Calculations on orthorhombic PtCoNiSi6 (Imm2, No. 44) with DFT (r2SCAN) yield a ρ of 6.477 g/cm^3, an average nearest-neighbour interatomic distance of 2.325 Å, a lattice parameter a of 3.844 Å, a lattice parameter b of 5.566 Å, a lattice parameter c of 11.53 Å and an average distance from the Pt site to its 8 nearest neighbors of 2.471 Å.
With SevenNet-0 (machine-learned potential), we obtain for monoclinic Hf10PbSi (C2/m, No. 12) (at the lattice parameters of Ti10PbSi) (remark: doubtful: it relaxed to a cell whose proportions differ from the given one's by over 8%) a min. optical phonon freq. at Γ (imag. as negative) of 42.75 cm⁻¹.
Calculations on YZrRh2 (P4/mmm) with DFT (r2SCAN) yield a zz component of the Rh electric-field-gradient tensor in its principal axis system of 2.14 ×10²¹ V/m² and a Rh quadrupolar asymmetry parameter η_Q of 0.25.
With r2SCAN with HSE06 band edges, we obtain for the point defect Si(N) in monoclinic CsLiCN2 (P2/c, No. 13) (remark: further charges may be stable) a number of unpaired electrons in the +3 charge state of 0.00, a number of unpaired electrons in the +2 charge state of 1, a number of unpaired electrons in the +1 charge state of 0.00, a number of unpaired electrons in the 0 charge state of 1 and a number of unpaired electrons in the -1 charge state of 0.00.
With DFT (r2SCAN), we obtain for orthorhombic Sn3B3O7F (Pna2_1, No. 33) a distance between the nearest boron and oxygen atoms of 1.35 Å, a distance between the nearest tin and fluorine atoms of 2.07 Å and a distance between the nearest tin and oxygen atoms of 2.10 Å.
Calculations on Sr3Pd6In2 (Im-3m) with DFT (r2SCAN) yield an unscreened free-carrier plasma energy ħω_p of 3.01 eV, a lowest volume plasmon energy E_p of 9.75 eV, a Q_LSP (−ε′/ε″) at 633 nm of 0.46, an α_s (opaque sample) of 42 %, a daylight transmittance of a 10 nm film of 40 % and a mean imaginary dielectric constant ε₂ due to interband transitions at wavelengths of 800 to 2500 nm of 32.
With DFT (PBEsol), we obtain for the point defect Co(Cu) (next to 8 Al and 2 Ru) in tetragonal RuIrCu2Al8 (P422, No. 89) (on 1 of 8 sublattice sites) a substitution energy of -0.6 eV.
With r2SCAN+rVV10, we obtain for monoclinic CoTh2Br2 (C2/m, No. 12) an Im ε_inter at ħω = 3 eV of 8.2 and an Im ε_inter at ħω = 5 eV of 5.3.
Calculations on Nb5B6(010)/CaF2(111) with r2SCAN+rVV10 with HSE06 band edges (remark: this method failed a lab check: a barrier's change between two metals on one substrate) yield an n-type barrier height of 1.95 eV and a p-type barrier height of 7.54 eV.
With r2SCAN+U, we obtain for monoclinic CoMnSc2O6 (P2_1/c, No. 14) an electron effective mass along [010] of 1.6 m0, an effective electron mass at 16° to the a* axis of 4.4 m0 and an effective mass m_n* for electrons 16° away from the c axis of 11 m0.
With hybrid DFT (HSE06), we obtain for cubic Rb2LiLaH6 (Fm-3m, No. 225) a calculated bandgap of 2.8 eV.
With BEEF-vdW, we obtain for orthorhombic YWN2(001) surface (Pnma, No. 62) (5.2 Å thick film) a work function Φ of 4.5 eV.
With r2SCAN+rVV10, we obtain for a 2D sheet of monoclinic Zr2TiPdTe8 (Pm, No. 6) (2 ML) a cleavage energy of 0.4 J m-2.
With DFT (r2SCAN), we obtain for monoclinic Na3Ga2RhO6 (C2/m, No. 12) a VB1–VB2 splitting of 0.01 eV.
With r2SCAN+rVV10, we obtain for rhombohedral La8SiP3Cl4 (R-3m, No. 166) a hyperbolic bandwidth of 0.00 eV and a mean imaginary dielectric constant ε₂ due to interband transitions at wavelengths of 800 to 2500 nm of 14.
Calculations on trigonal SrTlO6I (P312, No. 149) (uniaxially strained by -1% along [1-100]) with hybrid DFT (HSE06) yield a calculated minimum vertical band gap of 3.432 eV, a total energy per atom referenced to zero strain of 0.584 meV per atom and a uniaxial stress (tension positive) of -1.123 GPa.
Calculations on the point defect Sn(As) in monoclinic LaAs2 (P2_1/c, No. 14) (site multiplicity 4, Wyckoff letter e, coordinates 0.28 0.62 0.45) with r2SCAN+rVV10 with HSE06 band edges yield a number of unpaired electrons in the 0 charge state of 1 and a number of unpaired electrons in the -1 charge state of 0.00.
Calculations on the TiAl(101)/ZrO2(100) (polar orthorhombic hafnia type) interface with r2SCAN+rVV10 with HSE06 band edges yield an n-type barrier height of 1.12 eV.
With MACE-MPA-0 (machine-learned potential), we obtain for orthorhombic MnFeB2 (Amm2, No. 38) ((001)-plane biaxial strain: +4.5%) a min. optical phonon freq. at Γ (imag. as negative) of 161.0 cm⁻¹.
With hybrid DFT (HSE06), we obtain for the point defect P(O) in rhombohedral Cs3MoO3F3 (R3, No. 146) (on 1 of 9 sublattice sites) an average distance from the dopant site to its nearest neighbor of 2.355 Å and a change in cell volume per atom of 4.600 %.
With DFT (r2SCAN), we obtain for cubic Sc4Os7Ge6 (Im-3m, No. 229) a CIE L* of 74, a redness (a*) of 4, a CIELAB b* (+ yellow, − blue) of -2 and a colour coordinate C* (CIELAB) of 4.
With DFT (r2SCAN), we obtain for tetragonal HfNi9Ge2 (P4/mmm, No. 123) a zz component of the Hf electric-field-gradient tensor in its principal axis system of 5.08 ×10²¹ V/m², a Hf quadrupolar asymmetry parameter η_Q of 0.00, a Hf quadrupolar coupling magnitude of 414 MHz, a highest ν_NQR(Hf) of 88.7 MHz, a zz component of the Ge electric-field-gradient tensor in its principal axis system of 0.22 ×10²¹ V/m² and a Ge quadrupolar asymmetry parameter η_Q of 0.00.
With r2SCAN+rVV10 shifted to the HSE06 gap, we obtain for monoclinic Tl2CeBiS4 (P2/m, No. 10) a calculated energy difference ΔE (absorption onset minus band gap) of 0.24 eV, an E_onset (direct absorption, α = 10/μm) of 3.54 eV, an absorption coefficient at 589 nm from direct transitions of 3.3 per μm and an ideal solar cell efficiency η (thickness L = 0.5 μm, direct absorption) of 20.8 %.
Calculations on the point defect Sb(Se) in trigonal AgGaP2Se6 (P-31c, No. 163) with r2SCAN+rVV10 with HSE06 band edges yield a ZPL position for hole capture by a center of charge -1 of 1.06 eV, a reorganisation energy λ for hole capture by a centre of charge -1 of 0.48 eV, an average vibrational quantum for hole capture by a center of charge -1 of 11 meV, a HR factor S, lower limit (h⁺ capture, charge state -1) of 43.8, a classical NMP hole-capture barrier (initial charge state -1) of 0.18 eV and a free-to-bound emission peak (radiative hole capture, initial q = -1) of 0.58 eV.
Calculations on C30H30CoF6N6O2 (P-1) with r2SCAN+rVV10 yield an O quadrupolar coupling magnitude of 7.51 MHz and a highest ν_NQR(O) of 2.04 MHz.
Calculations on triclinic C16H12ClFN2 (P-1, No. 2) with r2SCAN+rVV10 shifted to the HSE06 gap yield a calculated energy difference ΔE (absorption onset minus band gap) of 0.08 eV, an E_onset (direct absorption, α = 10/μm) of 4.01 eV, an absorption coefficient at 589 nm from direct transitions of 0.00 per μm and an ideal solar cell efficiency η (thickness L = 0.5 μm, direct absorption) of 4.6 %.
Calculations on monoclinic YOF(11-1) surface (P2_1/c, No. 14) (F termination above O) with DFT (r2SCAN) yield a position of filled surface states above the valence band edge of 0.18 eV, a depth of empty surface states below the conduction band minimum of 0.35 eV and a mean tensile surface stress (τ_11 + τ_22)/2 of 1.8 N/m.
Calculations on tetragonal YAu2Si2 (I4/mmm, No. 139) (at the lattice parameters of YFe2Si2) with DFT (r2SCAN) yield a min. optical phonon freq. at Γ (imag. as negative) of 101.0 cm⁻¹.
With r2SCAN+rVV10, we obtain for orthorhombic CsNd2Ag3Te5 (Cmcm, No. 63) (remark: 4f levels left out) a calculated lowest direct bandgap of 1.35 eV, a calculated fundamental gap including spin–orbit effects of 0.99 eV and a calculated lowest direct bandgap including spin-orbit interaction of 1.16 eV.
Calculations on Hf substituting for Zr (8-fold site) in Zr5Ga3 (P63/mcm) (1 in 20) with r2SCAN-L (remark: doubtful: it includes the strain energy of another functional's geometry) yield a substitution energy of 0.1 eV.
With DFT (r2SCAN), we obtain for tetragonal Sr4PbS5 (I4/mmm, No. 139) a V/N of 27 Å^3/atom.
With DFT (r2SCAN), we obtain for monoclinic BaAg2GeF8 (P2/m, No. 10) a m_e* of 0.55 m0.